formula	symmetry	system	functional	remark	result
Mg4RhIrSn2	P-6m2	-	DFT (r2SCAN)	-	interband ε2 at 0.5 eV 22; interband ε2 at 0.75 eV 20; interband ε2 at 1 eV 15; interband ε2 at 1.25 eV 12; interband ε2 at 1.5 eV 13; interband ε2 at 2 eV 14
Yb2O2(CN2)	P-3m1	(01-11) surface, outermost layer O, subsurface N	DFT (r2SCAN)	-	directionally averaged tensile surface stress 1.6 N/m
Sb8Se3	R-3m	-	r2SCAN+D4, with independent particles	-	extinction coefficient κ of the film at a wavelength of 193 nm 1.63; film refractive index at 193 nm 0.84
YZr7	Fm-3m	-	DFT (r2SCAN)	-	closest Y–Zr contact distance 3.24 Å; shortest Zr–Zr distance 3.24 Å
Cs2HfF4Cl2	C2/m	neutral missing Cl atom, calculated in a cell of 36 atoms	r2SCAN+D3(BJ)-ATM	doubtful: differences from other cells or methods may come from unequal k-meshes, smearings or other settings	largest on-site spin moment 0.134 μ_B
Sb2Te (0001) [P-3m1]/Ga2AsP (100) [P-4m2] [zincblende (110)] Schottky contact, lattice match 2	-	-	r2SCAN+rVV10 with HSE06 band edges	this method failed a lab check: a barrier's change between two metals on one substrate	Schottky barrier height for electrons 1.23 eV; Schottky barrier height for holes 0.534 eV
LuGa2Al4P7	Imm2	at 0.5 gigapascals	DFT (r2SCAN)	-	maximum distance from Ga to its first-shell neighbors 2.376 Å; volumetric strain -0.582 %
TbCoSi	Pnma	-	DFT (r2SCAN)	-	stiffness coefficient c44 87.8 GPa; stiffness coefficient c55 66.2 GPa; stiffness coefficient c66 88.0 GPa